compound; symmetry; theory; volume [Å³/atom]
intermetallic TiMo4; R-3m, rhombohedral; PBEsol; 15
Al4Ca2Se3S5; P1, triclinic; PBEsol; 22
barium platinum gold arsenide Ba2Pt4AuAs3; P-4m2, tetragonal; r2SCAN; 21
intermetallic MgNi4Zn3; P4/mmm, tetragonal; r2SCAN; 12
Sr3Pd3Zn; Cmcm; r2SCAN; 25
BaScN3; Pm-3m; HSE06; 16
ZrPt2Ag; I4/mmm; r2SCAN; 17
K2IrCl5·H2O; Pnma, orthorhombic; r2SCAN; 21
BeHfN2; R-3m; r2SCAN; 12
LaNiRuIn2; P4/nmm; r2SCAN; 21
ScB3O6; C2, monoclinic; r2SCAN; 11
AlAsTe; P2_13, cubic; r2SCAN; 23